Hf$_2$TiSe$_6$ (R$\bar{3}$, no. 148)
functional: HSE06+D3(BJ)
volume of the conventional unit cell (hexagonal axes): 610.0 Å³
number of formula units Z: 3
volume per atom: 22.59 Å³

2H-WSSe (P6$_3$mc, no. 186)
functional: MACE-MPA-0+D3(BJ) (machine-learned potential)
volume of the conventional unit cell: 116.8 Å³
number of atoms in the cell: 6

LaMnTl (P4/nmm)
functional: DFT-r2SCAN
volume of the conventional unit cell: 162.8 Å³
number of formula units Z: 2

CeZrRe$_4$ (P6$_3$mc, no. 186)
functional: DFT-PBE
volume of the conventional unit cell: 220.9 Å³
number of atoms in the cell: 12

Mn$_3$Zn$_2$N (P4$_1$32, no. 213)
functional: DFT-r2SCAN
volume of the conventional unit cell (Z = 4): 286.1 Å³
volume per atom: 11.92 Å³

indium tribromide (C2/m, no. 12)
functional: BLYP
remark: it relaxed far from the starting structure
volume of the conventional unit cell: 1010 Å³
number of atoms in the cell: 16

YSc$_2$Ga$_2$N$_5$ (Imm2, no. 44)
functional: PET-MAD-S 1.6+D3(BJ) (machine-learned potential)
volume of the conventional unit cell: 225.4 Å³
number of formula units Z: 2

rubidium tetrachloroferrate(III) (I4$_1$/a, no. 88)
functional: r2SCAN+rVV10
volume of the conventional unit cell: 716.6 Å³
number of atoms in the cell: 24
volume per atom: 29.86 Å³

GaInAsSb (Pmm2, no. 25)
functional: DFT-PBEsol
volume of the conventional unit cell: 113.6 Å³
number of atoms in the cell: 4

Zr$_2$Sn (I4/mcm, no. 140)
functional: DFT-r2SCAN
volume of the conventional unit cell: 274.9 Å³
number of atoms in the cell: 12
volume per atom: 22.91 Å³

chromium antimonate (Cmcm, no. 63)
functional: PET-OMat-S+D3(BJ) (machine-learned potential)
remark: not the ground state
volume of the conventional unit cell (24 atoms): 300.0 Å³

CsRbIBr (Imm2)
functional: vdW-DF-cx
volume of the conventional unit cell: 757.5 Å³
number of atoms in the cell: 16

ScZrTi$_2$Sb$_2$ (I4mm, no. 107)
functional: DFT-r2SCAN
volume of the conventional unit cell: 248.5 Å³
number of atoms in the cell: 12
volume per atom: 20.71 Å³

Nb3MoNi2Cu2 (P4mm)
functional: SevenNet-l3i5 (machine-learned potential)
remark: doubtful: it relaxed to a cell whose proportions differ from the given one's by over 8%
volume of the conventional unit cell: 115.9 Å³
number of formula units Z: 1

ScPt$_2$In (Fm$\bar{3}$m, no. 225)
functional: DFT-PBEsol
volume of the conventional unit cell: 275.4 Å³
number of atoms in the cell: 16

3C-carborundum
functional: non-SCC DFTB (tight binding)
volume of the conventional unit cell: 84.27 Å³
number of atoms in the cell: 8
volume per atom: 10.53 Å³